Computed values

| formula | symmetry | method | remark | result |
|---|---|---|---|---|
| La2MgPd4Zn3 | P-4m2 | r²SCAN | - | cell volume 197.2 Å³; number of atoms in the cell 10; volume per atom 19.72 Å³ |
| Ta3NbN4 | Cm | PET-OMat-S (machine-learned potential) | - | unit cell volume 172.7 Å³; number of formula units Z 2 |
| RuTe5 | Cmmm | MACE-MPA-0 (machine-learned potential) | doubtful: it relaxed to a cell whose proportions differ from the given one's by over 8% | cell volume V 361.2 Å³; number of formula units Z 2 |
| UFe4C4 | I4/m | PBEsol | - | unit cell volume (Z = 2) 175.6 Å³ |
| SnTaNbO6 | Cc | r²SCAN | - | unit cell volume 468.0 Å³; number of atoms in the cell 36 |
| Y10RuAl3 | P63/mmc | r²SCAN | - | unit-cell volume 769.4 Å³; number of formula units Z 2 |
| Zr3Ni4 | I4/mmm | PBEsol | - | volume of the unit cell 211.5 Å³; number of atoms in the cell 14 |
| YGeTe4 | Cmc2_1 | r2SCAN+rVV10 | - | unit-cell volume 762.2 Å³; number of atoms in the cell 24 |
| Sc2TiN3 | I4/mmm | HSE06 | - | unit cell volume (12 atoms) 126.5 Å³; volume per atom 10.54 Å³ |
| Ga4NP2As | Pmm2 | vdW-DF2 | - | volume of the unit cell (Z = 1) 166.2 Å³; volume per atom 20.78 Å³ |
| ReP2O7 | Pa-3 | r²SCAN | - | volume of the conventional unit cell (Z = 4) 553.2 Å³; volume per atom 13.83 Å³ |
| La2SbO2 | I4/mmm | PBEsol | - | unit cell volume 222.4 Å³; number of formula units Z 2; volume per atom 22.24 Å³ |
| BaPtP | P-6m2 | PET-OMat-S (machine-learned potential) | - | conventional cell volume 73.95 Å³; number of atoms in the cell 3 |
| NbMn4Pt | F-43m | r²SCAN | - | cell volume (Z = 4) 334.1 Å³ |
| TiTaO4 | Cmmm | PBEsol | - | conventional cell volume 132.9 Å³; number of atoms in the cell 12 |
| Ca2MnO3 | Immm | r²SCAN | - | unit-cell volume (12 atoms) 152.2 Å³ |